DFT results

Crystal & Space group & Functional & Energy separation between the two highest valence bands [eV] \\
\hline
La$_3$ZnAlSe$_7$ & No. 173 & r2SCAN+rVV10 & 0.01 \\
SrV$_2$O$_6$ & No. 12 & r2SCAN & 0.21 \\
K$_3$RhO$_4$ & No. 2 & r2SCAN & 0.03 \\
Au$_2$SiTe$_3$ & No. 9 & r2SCAN+rVV10 & 0.01 \\
KLiTlCl$_3$ & No. 11 & r2SCAN+rVV10 & 0.22 \\
CaAgBiTe$_3$ & No. 11 & r2SCAN+rVV10 & 0.21 \\
Rb$_4$AgAuBi$_2$ & No. 12 & r2SCAN+rVV10 & 0.08 \\
SrWO$_4$ & No. 36 & r2SCAN & 0.00 \\
Rb$_2$SrP$_4$O$_{12}$ & No. 82 & r2SCAN & 0.00 \\
KIO$_3$ & No. 146 & r2SCAN & 0.58 \\
UO$_2$(HSO$_4$)$_2$ & No. 14 & r2SCAN & 0.00 \\
KCuSeBr$_6$ & No. 5 & r2SCAN+rVV10 & 0.00 \\
LiBaSbS3 & Pbam & r2SCAN+rVV10 & 0.03 \\
K$_2$SmHoTe$_4$ & No. 10 & r2SCAN+rVV10 & 0.00 \\
Ti2Pd2InSb & I-42d & r2SCAN & 0.00 \\
C$_4$H$_7$N$_8$NaO$_3$ & No. 2 & r2SCAN+rVV10 & 0.10 \\